crystal	space group	method	remark	net spin moment [μ_B/atom]
CaSnSiS4	P21	r²SCAN+rVV10	-	0.00
B2SO6	P6/mcc	PBE0	-	0.00
SrCd5	P6/mmm	r2SCAN	-	0.00
Pd13Te5	I4/m	r2SCAN	-	0.00
Cs2Cu2TiSe4	P42/mcm	HSEsol	-	0.00
GeO	P4/nmm	HSE06	-	0.00
CaAg2HgCl6	R-3	r²SCAN+rVV10	-	0.00
MnFe3Co	P4/mmm	r2SCAN	the magnetic order is undecided	2.27
Mg2Zn3Si4As9	C2	r2SCAN	-	0.00
KMo2F7	Fm-3m	r²SCAN+U	-	0.00
YAlC	P4/nmm	r2SCAN	-	0.00
LaFeCoSi2	I-4m2	r2SCAN	-	0.00
BaMg3Te4	Ama2	r²SCAN+rVV10	-	0.00
Li3GaN2	Ia-3	HSE06	-	0.00
Cu3Au-type HfRh3	-	r2SCAN	-	0.00
BiSbSi2Se6	R3	optB88-vdW	-	0.00
Co3NiFe8	Pm-3m	SCAN	-	2.44
LiCe2N3	Immm	r²SCAN+rVV10	-	0.00
Hg3Ta2O2F8	C2/m	r²SCAN+rVV10	-	0.00
KAlO2	I-42d	r2SCAN	-	0.00
BaPt3ZnSi4	Cmcm	r²SCAN+rVV10	-	0.00
CrBr2	C2/m	r²SCAN+U+rVV10	-	0.00
ScAl3C3	R-3m	r²SCAN+rVV10	-	0.00
K2GeSi3O9	P63/m	r2SCAN	-	0.00
NpZn2	P6/mmm	PBE	-	1.39
UMnB4	Pbam	r2SCAN	-	0.00
CoGeO3	P-31c	r²SCAN+U	-	0.00
Li2Au	Fm-3m	r2SCAN	-	0.00
Ca2ZnN	Cmcm	r²SCAN+rVV10	-	0.00
Li4Cu3Ti2O9	C2/m	r2SCAN	the magnetic order is undecided	0.06
β-In2Se3	R-3m	r2SCAN	-	0.00
Y2ScTc	Pnma	r2SCAN	-	0.00